Formula & Space group & System & Theory & Remark & Result & lab value \\
\hline
Ac$_{2}$SeF$_{4}$ & R$\bar{3}$m, #166 & - & DFT (r2SCAN) & - & main component V$_{zz}$ of the EFG tensor at Ac 15.9 ×10²¹ V/m²; asymmetry parameter of the electric field gradient at Ac 0.00; main component V$_{zz}$ of the EFG tensor at Se -1.62 ×10²¹ V/m²; asymmetry parameter of the electric field gradient at Se 0.00 & - \\
Rh-Ir-Cu compound Rh$_{4}$IrCu & C2/m, #12 & - & DFT (r2SCAN) & - & Drude plasma frequency 5.52 eV; root-mean-square Fermi velocity 3.29 ×10⁵ m/s; figure of merit ρ$_{0λ}$ 5.99 ×10⁻¹⁶ Ω m²; smallest intraband plasma frequency 4.51 eV; maximum Drude plasma frequency 6.49 eV; resistivity scaling figure of merit ρλ for the best axis 4.86 ×10⁻¹⁶ Ω m² & - \\
Sc3ZrCu4 & P4/mmm & - & DFT (r2SCAN) & - & unscreened free-carrier plasma energy ħω_p 4.50 eV; smallest principal Drude plasma energy ħω_p 3.94 eV; energy of the lowest-lying plasmon 13.22 eV; negative of the ratio of the real to the imaginary part of the permittivity at 633 nm 0.29; solar absorptance of an opaque sample 41 %; luminous transmittance T$_{lum}$ for a 10 nm thin film 46 % & - \\
CrO(PO4) & Pnma & - & r²SCAN+U & - & electron effective mass 12.00 mₑ & - \\
Co-Ga compound Co$_{6}$Ga & R$\bar{3}$, #148 & - & DFT (r2SCAN) & - & density 8.96 g/cm^3; cohesive energy E$_{c}$ 4.47 eV per atom; Fermi-level density of states 0.64 per eV per atom & - \\
CsBiS$_{2}$ (cesium bismuth sulfide) & R3m, #160 & - & PET-MAD-S 1.6 (machine-learned potential) & - & C44 21.41 GPa; Poisson's ratio (Hill) 0.270; isotropic aggregate V$_{P}$ 3.466 km s⁻¹; transverse wave speed c$_{T}$ in a polycrystalline solid 1.947 km s⁻¹; elastic Debye temperature θ$_{D}$ 205.7 K & - \\
Cr-Mo-Ni compound CrMo$_{4}$Ni & P3m1, #156 & lattice fixed to that of WMo$_{4}$Ni & BEEF-vdW & - & net magnetization 0.16 μB per atom & - \\
Rb3SmTm2S6 & C2/m & - & r²SCAN+rVV10 & - & hole effective mass along [100] 0.64 mₑ; m$_{h}$* along b 0.64 mₑ; out-of-plane hole effective mass (⊥ ab) 4.5 mₑ & - \\
Ca$_{3}$Pd$_{2}$Au$_{2}$Ge$_{4}$ (calcium palladium gold germanide) & Immm, #71 & - & DFT (r2SCAN) & - & average volume per atom 21.0 Å³/atom & - \\
CaAu2In & Fm-3m & - & DFT (PBEsol) & - & density of states within about 0.2 eV of the Fermi energy 0.378 states/eV per atom; average v$_{F}$ 9.876 10⁵ m/s; orientationally averaged unscreened plasma frequency 6.928 eV; ⟨ρλ⟩ (orientational average) 10.65 10⁻¹⁶ Ω m² & - \\
Cu$_{5}$Ge (copper germanide) & R32, #155 & - & DFT (PBEsol) & - & lowest zone-center optical phonon frequency (negative if imaginary) 108.4 cm-1; phonon-limited basal-plane resistivity at 300 K 8.936 micro-ohm cm; phonon resistivity ρ$_{ph}$ parallel to c at T = 300 K 8.126 micro-ohm cm; electron-phonon coupling strength λ 0.297; electron mean free path (EMFP) at 300 K 13.41 nm & - \\
Sr-Ca-Au compound SrCa$_{2}$Au$_{6}$ & Immm, #71 & - & DFT (r2SCAN) & - & enthalpy of formation -0.70 eV per atom & - \\
La$_{3}$YS$_{8}$ (lanthanum yttrium sulfide) & P1, #1 & - & hybrid DFT (HSE06) & - & calculated minimum direct energy gap 2.946 eV & - \\
ScSbTe$_{3}$ & Pnma, #62 & (010) face, d$_{slab}$ = 6.3 Å & WC & - & surface ionization potential (IP) 5.05 eV & - \\
ordered Y$_{3}$CSe$_{1.5}$S$_{0.5}$ & C2/m, #12 & - & DFT (r2SCAN) & - & λ$_{dip}$ (reflectance) 400 nm; dip reflectivity R$_{dip}$ 22 % & - \\
BaAg$_{2}$ZrS$_{4}$ (barium silver zirconium sulfide) & I222, #23 & free holes & r²SCAN + SOC & - & highest power factor normalised by the relaxation time at 300 K 2.7 ×10¹⁰ W/(m K² s); highest power factor normalised by the relaxation time at 600 K 7.4 ×10¹⁰ W/(m K² s); highest power factor normalised by the relaxation time at 900 K 13 ×10¹⁰ W/(m K² s) & - \\
Mg-Ir-Pd compound Mg$_{2}$IrPd & P4/mmm, #123 & - & DFT (r2SCAN) & - & Fermi-level density of states 0.28 per eV per atom & - \\
B1 MnO & - & (100) face, outermost layer MnO, subsurface MnO, from the bulk band edges & hybrid DFT (HSE06) & - & surface ionization potential (IP) 4.71 eV & - \\
Rh3Pb2S2 & R-3m & -1.6% biaxial strain in the (0001) plane & PET-OMAD-S (machine-learned potential) & - & average volume per atom 18.1 Å³/atom & - \\
PtSe2 & R-3m & holes & HSE06 + SOC & - & highest power factor normalised by the relaxation time at 300 K 8.5 ×10¹⁰ W/(m K² s); highest power factor normalised by the relaxation time at 600 K 21 ×10¹⁰ W/(m K² s); highest power factor normalised by the relaxation time at 900 K 36 ×10¹⁰ W/(m K² s) & - \\
DyS & Fm-3m & - & DFT (r2SCAN) & 4f levels left out & calculated band gap 0.00 eV & - \\
R-3m YOF(0001) on P63mc ZnO(0001)A & - & - & r²SCAN+rVV10 & - & separation work 1.20 J/m²; shortest interfacial contact distance 1.89 Å; dipole potential step across the interface 0.10 eV & - \\
Ca$_{5}$Pm$_{7}$Tl$_{2}$Sn$_{2}$N$_{4}$ & P2/m, #10 & - & DFT (r2SCAN) & - & average volume per atom 24.1 Å³/atom & - \\
rhombohedral SbI$_{3}$ & - & $\mathrm{Cr_{Sb}}$ center & hybrid DFT (HSE06) & - & trap level E$_{t}$ − E$_{v}$ (-/0) 1.13 eV; trap depth E$_{c}$ − E$_{t}$ (-/0) 1.49 eV; trap level E$_{t}$ − E$_{v}$ (2-/-) 2.37 eV; trap depth E$_{c}$ − E$_{t}$ (2-/-) 0.24 eV; trap level E$_{t}$ − E$_{v}$ (3-/2-) 2.45 eV; trap depth E$_{c}$ − E$_{t}$ (3-/2-) 0.17 eV & - \\
NdFeO$_{3}$ (neodymium iron oxide) & Pnma, #62 & - & HSE06 fit to orders, Monte Carlo & classical, and 744 K with the quantum factor & T_N (HSE06, fit to magnetic configurations) 531 K & Néel temperature 687 K (orthoferrite) \\
Ru$_{3}$Al$_{2}$Si$_{3}$ (ruthenium aluminum silicide) & P$\bar{1}$, #2 & free carriers (electrons) & r²SCAN + SOC & The undoped crystal's own electrons and holes change the coefficient by 10 μV/K or more up to 10¹⁸ per cm³ at 300 K, up to 10²⁰ at 600 K and up to 10²⁰ at 900 K, and the second set's often at heavier doping and lower temperature too. Those values, of which some even have their sign reversed, hang on the gap, and on giving electrons and holes the same relaxation time. HSE06 gives these bands a gap of 0.60 eV & highest power factor normalised by the relaxation time at 300 K 11 ×10¹⁰ W/(m K² s); highest power factor normalised by the relaxation time at 600 K 21 ×10¹⁰ W/(m K² s); highest power factor normalised by the relaxation time at 900 K 25 ×10¹⁰ W/(m K² s) & - \\
Ge$_{2}$O$_{3}$ & R$\bar{3}$, #148 & - & r²SCAN+rVV10 & - & orientationally averaged effective hole mass (harmonic average) 0.680 mₑ & - \\
BaLa$_{2}$ZnS$_{5}$ (barium lanthanum zinc sulfide) & I4/mcm, #140 & free holes & r²SCAN + SOC & - & maximum PF/τ at 300 K with a Seebeck coefficient of at least 100 μV/K in magnitude 9.5 ×10¹⁰ W/(m K² s) & - \\
Cu$_{2}$AlSeS$_{2}$ & Cc, #9 & - & DFT (r2SCAN) & - & stiffness matrix element C$_{11}$ 127 GPa; stiffness matrix element C$_{12}$ 60.5 GPa; stiffness matrix element C$_{13}$ 53.6 GPa; stiffness matrix element C$_{22}$ 125 GPa; stiffness matrix element C$_{23}$ 56.3 GPa; stiffness matrix element C$_{33}$ 134 GPa & - \\
MnFe$_{6}$P$_{4}$ (manganese iron phosphide) & P$\bar{6}$m2, #187 & - & DFT (r2SCAN) & - & logarithmic volume derivative of the magnetic moment 1.85; K 136 GPa & - \\
CN & Pnnm, #58 & free carriers (electrons) & HSE06 + SOC & - & highest power factor normalised by the relaxation time at 300 K 18 ×10¹⁰ W/(m K² s); highest power factor normalised by the relaxation time at 600 K 43 ×10¹⁰ W/(m K² s); highest power factor normalised by the relaxation time at 900 K 71 ×10¹⁰ W/(m K² s) & - \\
Ti-Ru-Rh-Ga compound TiRuRhGa & F$\bar{4}$3m, #216 & - & DFT (r2SCAN) & - & mean Bader atomic volume of titanium 8.8 Å3; mean Bader atomic volume of ruthenium 17.5 Å3; mean Bader atomic volume of rhodium 17.4 Å3; mean Bader atomic volume of gallium 11.7 Å3 & - \\